Simulation summary

PBEsol gives monoclinic Rh3Te8 (P2/m) a net magnetic moment of 0.00 μB per formula unit.
r2SCAN gives tetragonal GeI2 (germanium(II) iodide) (P4_12_12) a magnetic moment per formula unit of 0.00 μB.
r2SCAN+rVV10 gives CaMg8Zn3Te12 (P1) a net magnetic moment per f.u. of 0.00 Bohr magnetons.
r2SCAN gives monoclinic RuGa2O5 (P2/m) a magnetic moment per formula unit of 0.01 μB.
r2SCAN gives V2RuIr (P21/m) a total spin moment of 0.54 μB/formula unit.
PBEsol gives trigonal Co8MoWTa2 (P3m1) (remark: another spin order may be lower) a magnetic moment of 0.76 μB per formula unit.
r2SCAN gives monoclinic Ti2Cr2N5 (C2/m) a total spin moment of 0.00 μB per formula unit.
r2SCAN predicts that monoclinic TiMgCu2O4 (C2/m) has a magnetic moment per formula unit of 0.00 μB.
r2SCAN gives trigonal Hf2O (P-3m1) a magnetic moment of 0.00 μB/formula unit.
r2SCAN+U predicts that rhombohedral CrCu3F12 (R-3c) has a magnetic moment of 7.00 μB per formula unit.
v2-sregTM gives monoclinic GaCu3Ti2 (P2/m) (remark: another spin order may be lower) a magnetic moment of 2.04 μB per formula unit.
PBEsol gives MnP-type molybdenum monoarsenide a magnetic moment per formula unit of 0.00 μB.